Computed values

formula, symmetry, theory, result
PbFeO(BO₃), Pnma, r2SCAN+U, cell volume V 355.6 Å³; number of atoms in the cell 28
BaAgGe₅, I4̄m2, DFT (r2SCAN), cell volume V 357.0 Å³; number of atoms in the cell 14; volume per atom 25.50 Å³
Pb6SSe5, C2/m, GFN1-xTB (tight binding), conventional cell volume (Z = 2) 611.5 Å³; volume per atom 25.48 Å³
CsBi₄Te₆, C2/m, hybrid DFT (HSE06), cell volume (88 atoms) 3327 Å³
MgHgSn₂P₄, I4̄, MACE-MPA-0 (machine-learned potential), unit-cell volume 409.1 Å³; number of formula units Z 2
CsSrCuC₄, Cm, DFT (r2SCAN), conventional cell volume 344.5 Å³; number of formula units Z 2
SrCa₂Tl₄O₉, R32, MACE-MPA-0+D3(BJ) (machine-learned potential), volume of the conventional unit cell (hexagonal axes) 745.8 Å³; number of formula units Z 3
Sr₅CaSn₂O₂, I4/mmm, vdW-DF2, conventional cell volume 561.4 Å³; number of formula units Z 2